{"formula": "CrNi6Zn", "sg": "P4/mmm", "xc": "r²SCAN", "magnetic moment per atom [μ_B/atom]": 0.07}
{"formula": "FeGe2", "sg": "P4/mmm", "xc": "r²SCAN", "magnetic moment per atom [μ_B/atom]": 0.61}
{"formula": "NiPtAuZn", "sg": "P4/mmm", "case": "1 + 1 superlattice", "xc": "rSCAN", "magnetic moment per atom [μ_B/atom]": 0.16}
{"formula": "PbMn2STe2", "sg": "Imm2", "xc": "r²SCAN", "remark": "not the ground state", "magnetic moment per atom [μ_B/atom]": 1.67}
{"formula": "ZnMnSnN3", "sg": "C222", "xc": "r²SCAN", "magnetic moment per atom [μ_B/atom]": 0.00}
{"formula": "BaSi6ON8", "sg": "Imm2", "xc": "r²SCAN", "magnetic moment per atom [μ_B/atom]": 0.00}
{"formula": "CsCl-type TiCo", "xc": "r²SCAN+SOC", "magnetic moment per atom [μ_B/atom]": 0.43}
{"formula": "BiInO4", "sg": "Cmmm", "xc": "r²SCAN", "magnetic moment per atom [μ_B/atom]": 0.00}